## CuAlGeS4 (space group I-4, #82)
DFT-r2SCAN results
heat capacity C_v at 50 K: 35.0 J/(mol K)
heat capacity C_v at 100 K: 80.5 J/(mol K)
heat capacity C_v at 200 K: 131.6 J/(mol K)
heat capacity C_v at 298 K: 151.9 J/(mol K)
heat capacity C_v at 600 K: 168.7 J/(mol K)
heat capacity C_v at 1000 K: 172.2 J/(mol K)

## Pr2Ti2O5S2 (space group I4/mmm, #139)
DFT-r2SCAN results
heat capacity C_v at 50 K: 35 J/(mol K)
heat capacity C_v at 100 K: 102 J/(mol K)
heat capacity C_v at 200 K: 188 J/(mol K)
heat capacity C_v at 298 K: 226 J/(mol K)
heat capacity C_v at 600 K: 260 J/(mol K)
heat capacity C_v at 1000 K: 268 J/(mol K)

## K2NiF4-type Sr2MnO4
r²SCAN+U results
heat capacity C_v at 50 K: 18.9 J/(mol K)
heat capacity C_v at 100 K: 60.2 J/(mol K)
heat capacity C_v at 200 K: 115.5 J/(mol K)
heat capacity C_v at 298 K: 141.4 J/(mol K)
heat capacity C_v at 600 K: 164.5 J/(mol K)
heat capacity C_v at 1000 K: 170.8 J/(mol K)

## Mg2ZnMoN4 (space group I-42m, #121)
DFT-r2SCAN results
heat capacity C_v at 50 K: 16.0 J/(mol K)
heat capacity C_v at 100 K: 52.0 J/(mol K)
heat capacity C_v at 200 K: 109.6 J/(mol K)
heat capacity C_v at 298 K: 143.2 J/(mol K)
heat capacity C_v at 600 K: 181.6 J/(mol K)
heat capacity C_v at 1000 K: 192.8 J/(mol K)

## Ba3Mn2HfO9 (space group P63/mmc, #194)
r²SCAN+U results
heat capacity C_v at 50 K: 54 J/(mol K)
heat capacity C_v at 100 K: 134 J/(mol K)
heat capacity C_v at 200 K: 243 J/(mol K)
heat capacity C_v at 298 K: 297 J/(mol K)
heat capacity C_v at 600 K: 351 J/(mol K)
heat capacity C_v at 1000 K: 366 J/(mol K)

## MgCdZn2O4 (space group I-42m, #121)
DFT-r2SCAN results
heat capacity C_v at 50 K: 32.0 J/(mol K)
heat capacity C_v at 100 K: 69.6 J/(mol K)
heat capacity C_v at 200 K: 127.2 J/(mol K)
heat capacity C_v at 298 K: 158.4 J/(mol K)
heat capacity C_v at 600 K: 187.2 J/(mol K)
heat capacity C_v at 1000 K: 195.2 J/(mol K)

## BiCu2O2(PO4) (space group Pnma, #62)
DFT-r2SCAN results
heat capacity C_v at 50 K: 36 J/(mol K)
heat capacity C_v at 100 K: 85 J/(mol K)
heat capacity C_v at 200 K: 147 J/(mol K)
heat capacity C_v at 298 K: 182 J/(mol K)
heat capacity C_v at 600 K: 225 J/(mol K)
heat capacity C_v at 1000 K: 240 J/(mol K)

## BiAu3O6 (space group C2/m, #12)
DFT-r2SCAN results
heat capacity C_v at 50 K: 54 J/(mol K)
heat capacity C_v at 100 K: 104 J/(mol K)
heat capacity C_v at 200 K: 164 J/(mol K)
heat capacity C_v at 298 K: 197 J/(mol K)
heat capacity C_v at 600 K: 233 J/(mol K)
heat capacity C_v at 1000 K: 243 J/(mol K)